PET-OMat-S (machine-learned potential) predicts that CoFe3 (No. 10) has a lowest optical phonon frequency at Γ (imaginary shown as negative) of 167.5 cm^-1.
r2SCAN gives As2La3S (No. 71) a ρ_ph(300 K) along the best-conducting direction (r2SCAN, SOC-corrected where applicable) of 21.28 μΩ cm.
r2SCAN gives NaBi(SeO4)2 (C2/m) a C46 of 1.3 GPa.
r2SCAN with spin–orbit coupling predicts that hole-type charge carriers in CaWO4 (calcium wolframate) (No. 88) has a thermoelectric power (TEP) at 300 K with doping of 1e+18 per cubic centimetre of 699 uV/K, a thermoelectric power (TEP) at 300 K with doping of 1e+19 per cubic centimetre of 502 uV/K, a thermoelectric power (TEP) at 300 K with doping of 1e+20 per cubic centimetre of 312 uV/K and a thermoelectric power (TEP) at 300 K with doping of 1e+21 per cubic centimetre of 159 uV/K.